{"compound": "Y4FeIn", "space_group": "C2/c", "method": "r2SCAN meta-GGA", "Fe-site V_zz [×10²¹ V/m²]": -2.09, "η of the EFG at Fe": 0.09, "In-site V_zz [×10²¹ V/m²]": 8.90, "η of the EFG at In": 0.49, "In quadrupolar coupling constant C_Q (absolute value) [MHz]": 166, "In NQR frequency ν_NQR (highest line) [MHz]": 27.1}
{"compound": "YZnGa", "space_group": "P-6m2", "method": "r2SCAN meta-GGA", "Y-site V_zz [×10²¹ V/m²]": -1.79, "η of the EFG at Y": 0.00, "Zn-site V_zz [×10²¹ V/m²]": 5.33, "η of the EFG at Zn": 0.00, "Zn quadrupolar coupling constant C_Q (absolute value) [MHz]": 15.7, "Zn NQR frequency ν_NQR (highest line) [MHz]": 4.72}
{"compound": "NiPd3Se4", "space_group": "P4_2/m", "method": "r2SCAN meta-GGA", "Ni-site V_zz [×10²¹ V/m²]": -9.71, "η of the EFG at Ni": 0.20, "Ni quadrupolar coupling constant C_Q (absolute value) [MHz]": 38.0, "Ni NQR frequency ν_NQR (highest line) [MHz]": 19.1, "Se-site V_zz [×10²¹ V/m²]": -9.69, "η of the EFG at Se": 0.49}
{"compound": "CaYSc2S4", "space_group": "P2/m", "method": "r2SCAN meta-GGA", "Ca-site V_zz [×10²¹ V/m²]": -0.27, "η of the EFG at Ca": 0.60, "Ca quadrupolar coupling constant C_Q (absolute value) [MHz]": 0.264, "Ca NQR frequency ν_NQR (highest line) [MHz]": 0.054, "Y-site V_zz [×10²¹ V/m²]": -0.48, "η of the EFG at Y": 0.07}
{"compound": "Na4PoSe", "space_group": "P4/mmm", "method": "r2SCAN+rVV10", "Se-site V_zz [×10²¹ V/m²]": -3.19, "η of the EFG at Se": 0.00}
{"compound": "Sr2MgAg3Bi4", "space_group": "P-4m2", "method": "r2SCAN+rVV10", "Sr-site V_zz [×10²¹ V/m²]": 1.29, "η of the EFG at Sr": 0.03, "Sr quadrupolar coupling constant C_Q (absolute value) [MHz]": 9.52, "Sr NQR frequency ν_NQR (highest line) [MHz]": 1.59, "Mg-site V_zz [×10²¹ V/m²]": -0.39, "η of the EFG at Mg": 0.00}
{"compound": "HfCoAl3", "space_group": "Pnma", "method": "r2SCAN meta-GGA", "Hf-site V_zz [×10²¹ V/m²]": 13.3, "η of the EFG at Hf": 0.01, "Hf quadrupolar coupling constant C_Q (absolute value) [MHz]": 1087, "Hf NQR frequency ν_NQR (highest line) [MHz]": 233, "Co-site V_zz [×10²¹ V/m²]": 2.69, "η of the EFG at Co": 0.08}
{"compound": "Mg3Ni2CuIn3", "space_group": "P-62m", "method": "r2SCAN meta-GGA", "Mg-site V_zz [×10²¹ V/m²]": -0.91, "η of the EFG at Mg": 0.62, "Mg quadrupolar coupling constant C_Q (absolute value) [MHz]": 4.40, "Mg NQR frequency ν_NQR (highest line) [MHz]": 1.24, "Ni-site V_zz [×10²¹ V/m²]": 1.46, "η of the EFG at Ni": 0.00}
{"compound": "Ni7CuZn4", "space_group": "P-1", "method": "r2SCAN meta-GGA", "Cu-site V_zz [×10²¹ V/m²]": 1.81, "η of the EFG at Cu": 0.49, "Cu quadrupolar coupling constant C_Q (absolute value) [MHz]": 9.62, "Cu NQR frequency ν_NQR (highest line) [MHz]": 5.00}
{"compound": "Hf3Nb2Sn3", "space_group": "P63/mcm", "method": "r2SCAN meta-GGA", "Hf-site V_zz [×10²¹ V/m²]": -8.49, "η of the EFG at Hf": 0.72, "Hf quadrupolar coupling constant C_Q (absolute value) [MHz]": 692, "Hf NQR frequency ν_NQR (highest line) [MHz]": 140, "Nb-site V_zz [×10²¹ V/m²]": -6.87, "η of the EFG at Nb": 0.00}
{"compound": "Sr5Zn2Ga5", "space_group": "C2/m", "method": "r2SCAN meta-GGA", "Zn-site V_zz [×10²¹ V/m²]": 7.21, "η of the EFG at Zn": 0.60, "Zn quadrupolar coupling constant C_Q (absolute value) [MHz]": 21.3, "Zn NQR frequency ν_NQR (highest line) [MHz]": 6.01}
{"compound": "Sr2AgN", "space_group": "R-3m", "method": "r2SCAN+rVV10", "Sr-site V_zz [×10²¹ V/m²]": 1.88, "η of the EFG at Sr": 0.00, "Sr quadrupolar coupling constant C_Q (absolute value) [MHz]": 13.9, "Sr NQR frequency ν_NQR (highest line) [MHz]": 2.31, "Ag-site V_zz [×10²¹ V/m²]": 6.98, "η of the EFG at Ag": 0.00}
{"compound": "Ba4Pt2I", "space_group": "R-3m", "method": "r2SCAN+rVV10", "I-site V_zz [×10²¹ V/m²]": 5.44, "η of the EFG at I": 0.00, "I quadrupolar coupling constant C_Q (absolute value) [MHz]": 90.6, "I NQR frequency ν_NQR (highest line) [MHz]": 27.2}
{"compound": "Na2(NH3)2B12H12", "space_group": "P-3m1", "method": "r2SCAN+rVV10", "Na-site V_zz [×10²¹ V/m²]": -1.81, "η of the EFG at Na": 0.00, "Na quadrupolar coupling constant C_Q (absolute value) [MHz]": 4.56, "Na NQR frequency ν_NQR (highest line) [MHz]": 2.28, "N-site V_zz [×10²¹ V/m²]": -7.60, "η of the EFG at N": 0.00}
{"compound": "VRh3In2", "space_group": "P4/mmm", "method": "r2SCAN meta-GGA", "V-site V_zz [×10²¹ V/m²]": 2.12, "η of the EFG at V": 0.75, "V quadrupolar coupling constant C_Q (absolute value) [MHz]": 2.67, "V NQR frequency ν_NQR (highest line) [MHz]": 0.539, "In-site V_zz [×10²¹ V/m²]": -5.24, "η of the EFG at In": 0.04}
{"compound": "C5H16N2O11S2U", "space_group": "P-1", "method": "r2SCAN+rVV10", "U-site V_zz [×10²¹ V/m²]": 104, "η of the EFG at U": 0.30}
{"compound": "Sc6Ru5In", "space_group": "Immm", "method": "r2SCAN meta-GGA", "In-site V_zz [×10²¹ V/m²]": 4.61, "η of the EFG at In": 0.12, "In quadrupolar coupling constant C_Q (absolute value) [MHz]": 86.0, "In NQR frequency ν_NQR (highest line) [MHz]": 14.3}
{"compound": "Pd3Au2Sn2", "space_group": "R-3m", "method": "r2SCAN meta-GGA", "Sn-site V_zz [×10²¹ V/m²]": 15.4, "η of the EFG at Sn": 0.00}
{"compound": "Pr2Sn2O7 pyrochlore", "method": "r2SCAN meta-GGA", "Sn-site V_zz [×10²¹ V/m²]": 6.20, "η of the EFG at Sn": 0.00}
{"compound": "AgPdCl6", "space_group": "C2/c", "method": "r2SCAN+rVV10", "Ag-site V_zz [×10²¹ V/m²]": -12.7, "η of the EFG at Ag": 0.14}
{"compound": "BaFe2Al9", "space_group": "P6/mmm", "method": "r2SCAN meta-GGA", "Ba-site V_zz [×10²¹ V/m²]": -0.88, "η of the EFG at Ba": 0.00, "Ba quadrupolar coupling constant C_Q (absolute value) [MHz]": 5.04, "Ba NQR frequency ν_NQR (highest line) [MHz]": 2.52, "Fe-site V_zz [×10²¹ V/m²]": 2.05, "η of the EFG at Fe": 0.00}
{"compound": "NaNdGa4S8", "space_group": "Fddd", "method": "r2SCAN meta-GGA", "Na-site V_zz [×10²¹ V/m²]": 0.27, "η of the EFG at Na": 0.78, "Na quadrupolar coupling constant C_Q (absolute value) [MHz]": 0.682, "Na NQR frequency ν_NQR (highest line) [MHz]": 0.374}
{"compound": "PbS", "space_group": "Pnma", "method": "r2SCAN+rVV10", "Pb-site V_zz [×10²¹ V/m²]": -13.6, "η of the EFG at Pb": 0.22, "S-site V_zz [×10²¹ V/m²]": -1.44, "η of the EFG at S": 0.06, "S quadrupolar coupling constant C_Q (absolute value) [MHz]": 2.42, "S NQR frequency ν_NQR (highest line) [MHz]": 1.21}
{"compound": "ordered Ba0.25Ca0.75Au", "space_group": "P4/mmm", "method": "r2SCAN meta-GGA", "Ba-site V_zz [×10²¹ V/m²]": -0.51, "η of the EFG at Ba": 0.00, "Ba quadrupolar coupling constant C_Q (absolute value) [MHz]": 2.91, "Ba NQR frequency ν_NQR (highest line) [MHz]": 1.45}